Crystal  Space group  Theory  Result
cubic SrVO3  Pm-3m  PBEsol  volume of the conventional unit cell 55.53 Å³; number of formula units Z 1
tetragonal NbV2Rh3  P4/mmm  SCAN  volume of the conventional unit cell 83.91 Å³; number of formula units Z 1
cubic Cs2TlBiI6  Fm-3m  r2SCAN  volume of the conventional unit cell 2060 Å³; number of formula units Z 4
monoclinic PtCu3  C2/m  r2SCAN  volume of the conventional unit cell (Z = 2) 100.6 Å³; volume per atom 12.58 Å³
cubic CaTiO3  -  LDA  volume of the conventional unit cell (Z = 1) 55.29 Å³; volume per atom 11.06 Å³
monoclinic TaNb2VO10  Pm  PBEsol  volume of the conventional unit cell 187.2 Å³; number of formula units Z 1; volume per atom 13.37 Å³
monoclinic Hg12Zn5RhO18  Cm  r2SCAN  volume of the conventional unit cell (72 atoms) 1103 Å³
monoclinic RuRhAl2  Pm  SevenNet-l3i5 (machine-learned potential)  volume of the conventional unit cell 161.9 Å³; number of formula units Z 3
tetragonal In2GaP2As  I-4m2  PBE+D3(BJ)  volume of the conventional unit cell 297.7 Å³; number of atoms in the cell 12
SiGe  P-3m1  LDA  volume of the conventional unit cell 247.3 Å³; number of formula units Z 6
BeO  P42/mnm  SOGGA  volume of the conventional unit cell 57.14 Å³; number of formula units Z 4
Tb2Sn2O7  Fd-3m  r2SCAN  volume of the conventional unit cell 1130 Å³; number of atoms in the cell 88
SmCrGe3  P63/mmc  r2SCAN  volume of the conventional unit cell (10 atoms) 188.8 Å³
AgNb2Se4  P3m1  r²SCAN+D4  volume of the conventional unit cell (Z = 1) 150.3 Å³
tetragonal Fe2Pd5Pt  I4/mmm  r2SCAN  volume of the conventional unit cell 230.8 Å³; number of formula units Z 2; volume per atom 14.43 Å³
orthorhombic Zr3(CN2)N3  Pmmm  r2SCAN  volume of the conventional unit cell 128.6 Å³; number of formula units Z 1
rutile RuO2  -  GFN1-xTB (tight binding)  volume of the conventional unit cell (Z = 2) 63.32 Å³
WMoO4  Cmmm  PBEsol  volume of the conventional unit cell 130.4 Å³; number of formula units Z 2
hexagonal ordered Ta0.5Nb1.5CN  P-6m2  r2SCAN  volume of the conventional unit cell (8 atoms) 87.19 Å³; volume per atom 10.90 Å³
rhombohedral Sn2MoSiO6  R3  rVV10  volume of the conventional unit cell (hexagonal axes) 455.7 Å³; number of atoms in the cell 30; volume per atom 15.19 Å³
monoclinic CdHfTa2O8  C2/c  HSE06  volume of the conventional unit cell (Z = 4) 591.8 Å³
rhombohedral ZnCd3Te3Se  R3m  LDA  volume of the conventional unit cell (hexagonal axes) 715.9 Å³; number of formula units Z 3
2H delafossite YCuO2  -  LDA  volume of the conventional unit cell 117.1 Å³; number of formula units Z 2; volume per atom 14.63 Å³
W7Ru  P-4m2  PBE  volume of the conventional unit cell 128.2 Å³; number of formula units Z 1; volume per atom 16.02 Å³